DFT results

formula, symmetry, case, functional, theoretical band gap [eV], observed
Cu2AgAsTe4, I-42m, -, HSE06, 0.1, -
La2Se3, P2_1/m, "(110) face, 11.3 Å thin film", HSE06, 2.0, bulk La2Se3 (I-43d): band gap 2.3 eV
ordered Cs0.25Li0.75Cl, Cmcm, -, HSE06, 6.8, -
Sr6AgAu5, Cmmm, -, r²SCAN, 0.0, -